Simulation summary

- La4Bi3N2 [C2/m]: r2SCAN+rVV10 Bi 6p orbital occupancy per atom 3.5, occupied Bi 6p band center relative to the Fermi level -1.45 eV, N 2p orbital occupancy per atom 3.8, occupied N 2p band center relative to the Fermi level -2.03 eV